{"compound": "V3MgO7", "space_group": "Pmmn", "system": "double counting: following, bands: r2scan, kelvin: 600, wavelength: 633", "method": "r2SCAN+DMFT at 600 K with no U on the anions", "gap of the paramagnet in DMFT's optics [eV]": 1.4, "reflectance at 633 nm by DMFT [%]": 14, "absorption coefficient at 633 nm by DMFT [per μm]": 3.9, "photon energy at which an insulator's absorption reaches 5 per μm by DMFT [eV]": 2.2, "solar absorptance of a 200 nm film by DMFT [%]": 37}
{"compound": "Ti4Fe2ZnCaO12", "space_group": "Immm", "system": "double counting: following, bands: pbesol, kelvin: 600, wavelength: 633", "method": "PBEsol+DMFT at 600 K with no U on the anions", "gap of the paramagnet in DMFT's optics [eV]": 0.4, "reflectance at 633 nm by DMFT [%]": 24, "absorption coefficient at 633 nm by DMFT [per μm]": 7.7, "photon energy at which an insulator's absorption reaches 5 per μm by DMFT [eV]": 1.4, "solar absorptance of an insulator's 200 nm film by DMFT [%]": 64}